DFT results

AlGaN2 [R-3m] | optB88-vdW | unit cell volume (hexagonal axes) 108.3 Å³ | number of atoms in the cell 12
monoclinic C5H7NO [P2_1/c, no. 14] | r²SCAN+rVV10 | volume of the unit cell 469.3 Å³ | number of formula units Z 4 | volume per atom 8.380 Å³
hexagonal titanium cadmium carbide Ti4CdC3 [P6_3/mmc, no. 194] | PBEsol | volume of the conventional unit cell 196.1 Å³ | number of atoms in the cell 16 | volume per atom 12.25 Å³
YAlO3 perovskite | PBEsol | conventional cell volume 202.6 Å³ | number of formula units Z 4
monoclinic titanium hafnium oxide Ti2Hf2O7 [C2/m, no. 12] | PBEsol (remark: doubtful: it relaxed to a cell whose proportions differ from the given one's by over 8%) | cell volume V 298.6 Å³ | number of atoms in the cell 22 | volume per atom 13.57 Å³
orthorhombic scandium indium gallium nitride ScIn2Ga2N5 [Imm2, no. 44] | PBEsol | volume of the unit cell 269.9 Å³ | number of formula units Z 2
Fe5Ge [P-3m1] | r2SCAN | cell volume (Z = 1) 71.82 Å³
Lu2NiGa8 [P4/mmm] | PBE | unit cell volume (Z = 1) 195.7 Å³ | volume per atom 17.79 Å³
hexagonal molybdenum tungsten sulfide MoWS4 [P-6m2, no. 187] | GFN1-xTB (tight binding) (remark: doubtful: it relaxed to a cell whose proportions differ from the given one's by over 8%) | unit-cell volume 103.8 Å³ | number of formula units Z 1
Mg2STe [R-3m] | PBEsol | unit cell volume (hexagonal axes, 12 atoms) 257.4 Å³
orthorhombic W-Ta-Re-Sn compound W4Ta3ReSn4 [Amm2, no. 38] | PBEsol | volume of the conventional unit cell (Z = 2) 458.5 Å³ | volume per atom 19.10 Å³
LaIr [P63/mmc] | PET-OMat-S (machine-learned potential) | unit cell volume (Z = 2) 101.6 Å³ | volume per atom 25.39 Å³
trigonal strontium copper selenide SrCu2Se2 [P-3m1, no. 164] | r2SCAN | cell volume (5 atoms) 105.2 Å³ | volume per atom 21.04 Å³
cubic Hf-Os-Co-Ga compound HfOsCoGa [F-43m, no. 216] | PET-OMat-S (machine-learned potential) | volume of the conventional unit cell 237.5 Å³ | number of atoms in the cell 16 | volume per atom 14.84 Å³
hexagonal indium nitride InN [P-6m2, no. 187] | PBE | unit cell volume (Z = 1) 27.16 Å³ | volume per atom 13.58 Å³
SrIn4Ge3 [P4/mmm] | SevenNet-0 (machine-learned potential) | unit cell volume 218.6 Å³ | number of atoms in the cell 8